When the indium monoselenide (0001) (P6̄m2)/tin diselenide (0001) (P3̄m1) interface is calculated with r²SCAN+rVV10, the work of interfacial separation is 0.27 J m-2, the shortest interfacial contact distance is 3.76 Å and the interface dipole barrier is 0.00 eV.
When NNi₄Zn [C2/c] is calculated with r²SCAN, the interband imaginary permittivity ε″ at 3 eV is 12 and the interband imaginary permittivity ε″ at 5 eV is 6.8.